SrThPt₄ in #216 / DFT-r2SCAN / unit cell volume 472.6 Å³ / number of atoms in the cell 24
Cu5P2 in Ibam / DFT-r2SCAN / volume of the unit cell 346.6 Å³ / number of formula units Z 4
NbIn in #141 / DFT-PBEsol / cell volume 152.8 Å³ / number of atoms in the cell 8
CrPt in P4/mmm / SOGGA / unit cell volume (2 atoms) 26.55 Å³